Calculated properties

Formula, Space group, Theory, Result
CrSn2Se4, Pbam, r2SCAN, convex hull distance ΔE_hull 77 meV per atom; crystal binding energy relative to isolated atoms 3.38 eV per atom; electronic density of states at the Fermi level N(EF) 0.39 per eV per atom; unrenormalized Sommerfeld coefficient γ0 6.37 mJ/(mol K²); calculated density 5.61 g/cm3; energy of formation including the spin-orbit interaction -0.503 eV per atom
CeMgPdSi2, "I-4m2, No. 119", r2SCAN, convex hull distance ΔE_hull 0.0 meV per atom; crystal binding energy relative to isolated atoms 4.60 eV per atom; electronic density of states at the Fermi level N(EF) 0.30 per eV per atom; unrenormalized Sommerfeld coefficient γ0 3.55 mJ/(mol K²); calculated density 5.80 g/cm3
Sr3Al2TaO9, "P-3m1, No. 164", r2SCAN, convex hull distance ΔE_hull 37 meV per atom; crystal binding energy relative to isolated atoms 6.27 eV per atom; electronic density of states at the Fermi level N(EF) 0.22 per eV per atom; unrenormalized Sommerfeld coefficient γ0 7.7 mJ/(mol K²); calculated density 6.15 g/cm3; energy of formation including the spin-orbit interaction -3.196 eV per atom
RbNa2Te4, "C2/c, No. 15", r2SCAN+rVV10, convex hull distance ΔE_hull 73 meV per atom; crystal binding energy relative to isolated atoms 2.60 eV per atom; electronic density of states at the Fermi level N(EF) 0.34 per eV per atom; unrenormalized Sommerfeld coefficient γ0 5.53 mJ/(mol K²); calculated density 4.49 g/cm3; energy of formation including the spin-orbit interaction -0.730 eV per atom
NiSbF, "Pmmn, No. 59", r2SCAN, convex hull distance ΔE_hull 410 meV per atom; crystal binding energy relative to isolated atoms 3.53 eV per atom; electronic density of states at the Fermi level N(EF) 0.39 per eV per atom; unrenormalized Sommerfeld coefficient γ0 2.76 mJ/(mol K²); calculated density 7.52 g/cm3; energy of formation including the spin-orbit interaction -0.835 eV per atom
Ti2VFe5B2, P4/mbm, r2SCAN, convex hull distance ΔE_hull 147 meV per atom; crystal binding energy relative to isolated atoms 5.28 eV per atom; electronic density of states at the Fermi level N(EF) 0.40 per eV per atom; unrenormalized Sommerfeld coefficient γ0 9.5 mJ/(mol K²); calculated density 7.18 g/cm3
BaAu2BiSb, P21/m, r2SCAN+rVV10, convex hull distance ΔE_hull 48 meV per atom; crystal binding energy relative to isolated atoms 3.64 eV per atom; electronic density of states at the Fermi level N(EF) 0.34 per eV per atom; unrenormalized Sommerfeld coefficient γ0 4.00 mJ/(mol K²); calculated density 10.46 g/cm3; energy of formation including the spin-orbit interaction -0.586 eV per atom
ZnInSn, "P-1, No. 2", r2SCAN, convex hull distance ΔE_hull 108 meV per atom; crystal binding energy relative to isolated atoms 2.27 eV per atom; electronic density of states at the Fermi level N(EF) 0.36 per eV per atom; unrenormalized Sommerfeld coefficient γ0 2.55 mJ/(mol K²); calculated density 7.17 g/cm3; energy of formation including the spin-orbit interaction 0.103 eV per atom
ScMg3, "P4/mmm, No. 123", r2SCAN, convex hull distance ΔE_hull 0.0 meV per atom; crystal binding energy relative to isolated atoms 2.32 eV per atom; electronic density of states at the Fermi level N(EF) 0.71 per eV per atom; unrenormalized Sommerfeld coefficient γ0 6.72 mJ/(mol K²); calculated density 2.15 g/cm3
Pd6Cu5P, "Immm, No. 71", r2SCAN, convex hull distance ΔE_hull 13 meV per atom; crystal binding energy relative to isolated atoms 4.19 eV per atom; electronic density of states at the Fermi level N(EF) 0.28 per eV per atom; unrenormalized Sommerfeld coefficient γ0 7.9 mJ/(mol K²); calculated density 10.3 g/cm3
Y4Bi2AsTe, "P2/m, No. 10", r2SCAN+rVV10, convex hull distance ΔE_hull 45 meV per atom; crystal binding energy relative to isolated atoms 4.92 eV per atom; electronic density of states at the Fermi level N(EF) 0.26 per eV per atom; unrenormalized Sommerfeld coefficient γ0 4.88 mJ/(mol K²); calculated density 7.03 g/cm3; energy of formation including the spin-orbit interaction -1.408 eV per atom
CePtGe2, Immm, r2SCAN, convex hull distance ΔE_hull 0.0 meV per atom; crystal binding energy relative to isolated atoms 5.31 eV per atom; electronic density of states at the Fermi level N(EF) 0.54 per eV per atom; unrenormalized Sommerfeld coefficient γ0 5.12 mJ/(mol K²); calculated density 9.82 g/cm3; energy of formation including the spin-orbit interaction -0.950 eV per atom